## Au<sub>2</sub>InSb in No. 123
rMS-RPBEl results
unit cell volume (4 atoms): 91.04 Å³

## Hf<sub>3</sub>O<sub>4</sub>Se<sub>4</sub>Zr in No. 146
DFT-r2SCAN results
unit cell volume (hexagonal axes): 590.0 Å³
number of formula units Z: 3

## CuAl8 in I4/mmm
HSE12s results
unit cell volume (18 atoms): 283.4 Å³
volume per atom: 15.75 Å³

## TiPtNiAl3 in Amm2
EAM (force field) results
remark: doubtful: it relaxed to a cell whose proportions differ from the given one's by over 8%
unit cell volume (Z = 2): 182.4 Å³

## Al<sub>3</sub>CuIrNi in No. 99
HSE12 results
unit cell volume: 76.08 Å³
number of formula units Z: 1

## O<sub>8</sub>PbSn<sub>3</sub> in No. 65
optB88-vdW results
unit cell volume: 309.2 Å³
number of atoms in the cell: 24

## ordered Sr<sub>0.5</sub>Ca<sub>0.5</sub>Mg<sub>2</sub>SiSn in No. 38
PET-MAD-S 1.6 (machine-learned potential) results
unit cell volume: 489.7 Å³
number of atoms in the cell: 20

## Co<sub>4</sub>Cr<sub>3</sub>Fe in No. 139
DFT-r2SCAN results
remark: doubtful: the cell isn't fully relaxed
unit cell volume (Z = 2): 186.1 Å³

## Al<sub>6</sub>IrRhW<sub>4</sub> in No. 164
DFT-PBEsol results
unit cell volume (12 atoms): 171.5 Å³
volume per atom: 14.29 Å³

## Pd<sub>2</sub>SiZn in No. 225
DFT-r2SCAN results
unit cell volume: 220.3 Å³
number of atoms in the cell: 16

## calcite (calcium carbonate)
RPBE results
unit cell volume (hexagonal axes): 396.3 Å³
number of formula units Z: 6

## Au<sub>3</sub>SbY<sub>4</sub> in No. 139
DFT-HSE06 results
unit cell volume (16 atoms): 387.0 Å³

## ordered Mg<sub>0.2</sub>Hg<sub>0.8</sub>Se<sub>0.2</sub>Te<sub>0.8</sub> in No. 44
LC-ωPBE results
unit cell volume: 635.2 Å³
number of atoms in the cell: 20

## AgF<sub>4</sub>Pt in No. 140
DFT-r2SCAN results
unit cell volume (24 atoms): 337.9 Å³

## CsKI2 in P4/mmm
PET-OMAD-S (machine-learned potential) results
unit cell volume: 201.2 Å³
number of formula units Z: 1

## NiPtAl6 in P-6m2
DFT-PBE results
unit cell volume: 123.7 Å³
number of atoms in the cell: 8

## SSe<sub>2</sub>Zn<sub>3</sub> in No. 156
Stillinger-Weber (force field) results
unit cell volume: 131.1 Å³
number of atoms in the cell: 6

## PtSn4-type IrSn<sub>4</sub>
DFT-r2SCAN results
unit cell volume (Z = 4): 464.7 Å³

## Nowotny chimney-ladder Mn<sub>15</sub>Si<sub>26</sub>
vdW-DF-cx results
unit cell volume (164 atoms): 1929 Å³

## NaNbSe<sub>2</sub> in No. 194
HSEsol results
unit cell volume: 157.4 Å³
number of atoms in the cell: 8
volume per atom: 19.67 Å³

## CaCl<sub>4</sub>Cs<sub>2</sub> in No. 139
PET-MAD-S 1.6 (machine-learned potential) results
unit cell volume: 500.4 Å³
number of atoms in the cell: 14
volume per atom: 35.74 Å³

## BCaRu<sub>2</sub>Sn<sub>2</sub> in No. 123
PET-OMat-S (machine-learned potential) results
unit cell volume: 112.0 Å³
number of formula units Z: 1

## CaGa2O4 in Pna21
BLYP results
unit cell volume (56 atoms): 784.0 Å³

## CGe<sub>2</sub>Pb<sub>2</sub>Si in No. 156
DFT-HSE06 results
unit cell volume (6 atoms): 141.1 Å³

## barium nickel trioxide in No. 186
HISS results
remark: doubtful
unit cell volume (Z = 2): 129.9 Å³
volume per atom: 12.99 Å³

## Na3LiF4 in Pm-3m
HSEsol results
unit cell volume: 89.52 Å³
number of atoms in the cell: 8

## K2Sn2O3 in I213
DFT-r2SCAN results
unit cell volume (28 atoms): 584.6 Å³

## sulvanite Cu3NbSe4 in P-43m
MACE-MPA-0+D3(BJ) (machine-learned potential) results
unit cell volume (8 atoms): 175.4 Å³

## ordered Sc<sub>0.6</sub>Al<sub>0.4</sub>N in No. 166
DFT-PBEsol results
unit cell volume (hexagonal axes): 300.4 Å³
number of atoms in the cell: 30

## calcium metaniobate in No. 162
DFT-r2SCAN results
unit cell volume (Z = 1): 119.3 Å³

## B<sub>4</sub>Mn<sub>3</sub> in No. 71
MACE-MPA-0 (machine-learned potential) results
unit cell volume: 105.5 Å³
number of formula units Z: 2
volume per atom: 7.537 Å³

## N<sub>3</sub>NbTi<sub>2</sub> in No. 71
DFT-PBEsol results
unit cell volume: 116.6 Å³
number of atoms in the cell: 12